DFT results

- orthorhombic Cs₇Au₅O₂ (Immm), electrons as charge carriers: HSE06 + SOC maximum power factor per unit relaxation time (PF/τ) at 300 K 7.6 ×10¹⁰ W/(m K² s), maximum power factor per unit relaxation time (PF/τ) at 600 K 20 ×10¹⁰ W/(m K² s), maximum power factor per unit relaxation time (PF/τ) at 900 K 31 ×10¹⁰ W/(m K² s)
- monoclinic Ce₂Br₂Cl₃ (C2/m): r²SCAN+U Cl 3p electron count per atom (filled states) 5.4, mean energy of the filled chlorine 3p states measured from the valence band edge -5.51 eV
- Hf6Co7Al16 (Fm-3m): r²SCAN incompressibility 144 GPa
- half-Heusler ThRhSb, electrons as charge carriers: HSE06 + SOC maximum power factor per unit relaxation time (PF/τ) at 300 K 19 ×10¹⁰ W/(m K² s), maximum power factor per unit relaxation time (PF/τ) at 600 K 54 ×10¹⁰ W/(m K² s), maximum power factor per unit relaxation time (PF/τ) at 900 K 93 ×10¹⁰ W/(m K² s)
- GdCd11O7NS4 (P1): r²SCAN cell volume per atom 19.0 Å³/atom
- monoclinic Ba₃Au₂In₄ (C2/m), (001) slab, top layer In, then Ba: r²SCAN WF 2.40 eV
- Ca2Ni3Ge2 (Pmma): r²SCAN Ca 3d projected DOS at the Fermi level (states/eV per Ca atom) 0.26, Ni 3d projected DOS at the Fermi level (states/eV per Ni atom) 0.68, Ge 4s projected DOS at the Fermi level (states/eV per Ge atom) 0.017, Ge 4p projected DOS at the Fermi level (states/eV per Ge atom) 0.45
- trigonal AgScP₂Se₆ (P3̄1c), bromine substitutional on selenium, in the growth that favours it most: r²SCAN+rVV10 with HSE06 band edges formation energy at the VBM for charge state +1 0.41 eV, formation energy at the VBM for charge state 0 1.35 eV, formation energy at the VBM for charge state -1 2.33 eV
- monoclinic ordered BaGe₀.₅Si₀.₅ (P2₁/m): r²SCAN Im ε_inter at ħω = 0.5 eV 14, Im ε_inter at ħω = 0.75 eV 14, Im ε_inter at ħω = 1 eV 15, Im ε_inter at ħω = 1.25 eV 8.5, Im ε_inter at ħω = 1.5 eV 7.7, Im ε_inter at ħω = 2 eV 11
- tetragonal Rb₃NbO₄ (I4̄2m): LDA incompressibility 40 GPa
- orthorhombic SrCd₂YTe₄ (Cmmm): HSE06 density of states within about 0.4 eV of the Fermi energy 0.231 states/eV per atom
- AgHg2InTe4 (I-42m), (001) surface, ending in half a plane of Hg over 2 Te: r²SCAN+rVV10 change in distance of the outermost Hg atoms from the slab midplane on relaxation -1.46 Å
- NaLaTi2O6 (P4/mmm), +1% biaxial strain in the (100) plane: r²SCAN (remark: doubtful) direction-averaged hole mass m_h (harmonic mean) 1.224 mₑ
- KNBr (C2/m): r²SCAN+rVV10 shifted to the HSE06 gap n_∞ 1.55, high-frequency relative permittivity 2.41, RI at 589 nm 1.57, long-wavelength birefringence 0.057, birefringence Δn at 589 nm 0.059, V-number 36
- a-Co₂₆Fe₆₃P₁₁: r²SCAN (remark: a learned potential made the glass) specific heat capacity in the harmonic approximation at 500 K 0.448 kJ/(kg K), specific heat capacity in the harmonic approximation at 600 K 0.453 kJ/(kg K)
- MgMn2Si4O12 (C2): r²SCAN+U Mn 3d electron count per atom (filled states) 4.9, mean energy of the filled manganese 3d states measured from the valence band edge -3.65 eV, Si 3p electron count per atom (filled states) 0.9, mean energy of the filled silicon 3p states measured from the valence band edge -5.62 eV, O 2p electron count per atom (filled states) 5.2, mean energy of the filled oxygen 2p states measured from the valence band edge -3.86 eV
- monoclinic FePd₄Ni₄ (C2/m), +2% biaxial strain in the (100) plane: GGA-PBEsol cell volume per atom 12.8 Å³/atom
- crystalline MoNbC2 on amorphous ZrO2 with 2 O/nm² between them: r²SCAN with HSE06 band edges (remark: a learned potential made the glass; doubtful) hole Schottky barrier 4.041 eV
- antiperovskite La₃InC: r²SCAN width of the energy window where the principal components of Re ε differ in sign 0.00 eV, chroma √(a*² + b*²) 6, lightness index L* 76, CIE a* 3, color coordinate b* 5, lowest principal plasma energy 2.10 eV
- cubic PbOsO₃ (Fd3̄m): r²SCAN crystallographic density D_x 10.7 g/cm³
- monoclinic ordered Na₃GaAs₁.₅P₀.₅ (Cm), on the lattice of Na6Al2As3P: r²SCAN nearest-neighbor distance averaged over all atoms 2.687 Å, average nearest-neighbor distance at the 4-coordinate Ga site 2.503 Å
- PtP2O6 (Pmna), O vacancy, site 8i at 0.11 0.26 0.83, in the growth that favours it most: r²SCAN with HSE06 band edges (remark: further charges may be stable) formation energy at the VBM for charge state 0 0.93 eV, formation energy at the VBM for charge state -1 4.07 eV, formation energy at the VBM for charge state -2 7.93 eV
- NbRuRhPd (Pmmm): r²SCAN Ru quadrupolar coupling magnitude 46.0 MHz, highest nuclear quadrupole resonance frequency of ruthenium 13.3 MHz, main component V_zz of the EFG tensor at Rh 2.95 ×10²¹ V/m², Rh quadrupolar asymmetry parameter η_Q 0.77, main component V_zz of the EFG tensor at Pd -2.16 ×10²¹ V/m², Pd quadrupolar asymmetry parameter η_Q 0.66
- hexagonal GdCuO₂ (P6₃/mmc), -2% biaxial strain in the (0001) plane: LDA+U net spin moment 1.75 Bohr magnetons per atom
- tetragonal Ti₂MnPdPt₂Al₂ (P4̄m2): r²SCAN calculated E_g^SOC 0.00 eV
- Rb2ZnF5 (P4/mmm): r²SCAN calculated bandgap energy 0.29 eV
- tetragonal GdSnO (P4/nmm), (100) slab, top layer a half layer of GdSnO, then GdSnO: r²SCAN mean in-plane tensile surface stress -0.3 N/m
- tetragonal Ba₂La₂Bi₂P (I4/mmm): r²SCAN+rVV10 ε_1 at 633 nm 11, imaginary permittivity ε″ at 633 nm 8.9
- CoPt2 (I4/mmm): r²SCAN + SOC μ_orb of Co (spins ∥ c) 0.070 μB, μ_orb of Pt (spins ∥ c) 0.057 μB, orbital contribution to the Co magnetic moment with spins oriented along the a axis 0.017 μB, orbital contribution to the Pt magnetic moment with spins oriented along the a axis 0.058 μB
- monoclinic RbPaBr₅ (C2/c): r²SCAN+rVV10 mean atoms-in-molecules (AIM) charge on Rb 0.87 e, mean atoms-in-molecules (AIM) charge on Pa 2.31 e, mean atoms-in-molecules (AIM) charge on Br -0.64 e
- tetragonal Zr₄CuGe (I422): r²SCAN mean Zr Bader volume 19.1 Å^3, mean Cu Bader volume 18.8 Å^3, mean Ge Bader volume 22.8 Å^3
- MnFeCo2 (P4/mmm): r²SCAN G 124 GPa, E 310 GPa